Simulation summary

1. RbMgMnSb₂ (space group Cmme): r2SCAN unit cell volume 634.2 Å³, number of atoms in the cell 20